{"formula": "PdMo2Ta3", "sg": "#123", "xc": "r2SCAN", "abs(CQ) for Pd [MHz]": 92.9, "highest nuclear quadrupole resonance frequency of palladium [MHz]": 27.9}
{"formula": "In2AlAs2Bi", "sg": "#8", "xc": "HSE06", "calculated Eg [eV]": 0.00}
{"formula": "AlInHf2", "sg": "#123", "xc": "r2SCAN", "R(450 nm) [%]": 48, "R(550 nm) [%]": 47, "R(633 nm) [%]": 49, "R(650 nm) [%]": 50}
{"formula": "Cr5NiO9", "sg": "#147", "xc": "r2SCAN+U shifted to the HSE06 gap", "n(0)": 2.43, "high-frequency dielectric constant ε∞": 5.91, "refractive index at 589 nm": 2.67, "double refraction at long wavelengths": 0.097, "birefringence Δn at 589 nm": 0.135, "absorption threshold for vertical transitions at α = 1 μm⁻¹ [eV]": 1.80}
{"formula": "PuK2Cl6", "sg": "#12", "xc": "PBEsol", "maximum spin magnetic moment on a single atom [μB]": 3.951}
{"formula": "CuMoFr2I6", "sg": "#225", "xc": "HSE06", "remark": "not the ground state", "lowest q = 0 optical phonon frequency ν_opt (minus sign if imaginary) [1/cm]": -45.37}
{"formula": "Fm-3m Ni(111)/R-3 MgPSe3(0001) stack", "xc": "r2SCAN+rVV10", "minimum interfacial distance [Å]": 2.20, "dipole potential step across the interface [eV]": -0.128}
{"formula": "SnSi5", "sg": "#119", "xc": "PET-OMAD-S (machine-learned potential)", "lowest q = 0 optical phonon frequency ν_opt (minus sign if imaginary) [1/cm]": 75.57}
{"formula": "Mo5CrGa2", "sg": "P-4m2", "xc": "r2SCAN", "Mo 4d PDOS at EF (states/eV/Mo atom)": 0.50, "Cr 3d PDOS at EF (states/eV/Cr atom)": 0.73, "Ga 4s PDOS at EF (states/eV/Ga atom)": 0.011, "Ga 4p PDOS at EF (states/eV/Ga atom)": 0.12}
{"formula": "MgAs2", "sg": "#98", "xc": "r2SCAN", "formation enthalpy [eV per atom]": -0.43}
{"formula": "Al2Ag8Mg", "sg": "#12", "xc": "r2SCAN", "⟨V_Bader⟩(Mg) [Å³]": 6.2, "⟨V_Bader⟩(Ag) [Å³]": 19.5, "⟨V_Bader⟩(Al) [Å³]": 11.5}
{"formula": "Co2MgLa6", "sg": "#12", "xc": "r2SCAN", "abs(CQ) for Co [MHz]": 107, "highest nuclear quadrupole resonance frequency of cobalt [MHz]": 22.9}
{"formula": "Sn2Hf", "sg": "#63", "case": "under +3% shear between [001] and [010]", "xc": "r2SCAN", "R(589 nm) [%]": 55.74, "refractive index at 589 nm": 3.954, "k (589 nm)": 3.345, "refractive index at 193 nm": 1.046, "k (193 nm)": 2.802}
{"formula": "HgCd2S3", "sg": "Cc", "xc": "r2SCAN+rVV10 and r2SCAN", "second-order elastic constant C46 [GPa]": -7.2}
{"formula": "C26H36N4O8Zn", "sg": "P-1", "xc": "r2SCAN+rVV10", "energy above the convex hull [meV/atom]": 127, "crystal binding energy relative to isolated atoms [eV per atom]": 4.72, "ρ [g/cc]": 1.54}
{"formula": "Fr4O5Te", "sg": "#79", "xc": "r2SCAN+rVV10", "⟨V_Bader⟩(Fr) [Å³]": 37.3, "⟨V_Bader⟩(O) [Å³]": 16.8, "⟨V_Bader⟩(Te) [Å³]": 11.7}